| Compound | Space group | Method | Remark | Result |
|---|---|---|---|---|
| CaPdAuSi2 | I-4m2 | DFT-r2SCAN | - | Re ε_r at 633 nm wavelength -5.7; imaginary part of the dielectric constant at a wavelength of 633 nm 12 |
| TaN/CdS(10-10) stack | - | r2SCAN with HSE06 band edges | this method failed a lab check: a barrier's change between two contacts on one III–V crystal; this method failed a lab check: a barrier's change between two nitrides or other such compounds on Si or Ge | Schottky barrier Φ_n 0.197 eV; Schottky barrier Φ_p 1.97 eV |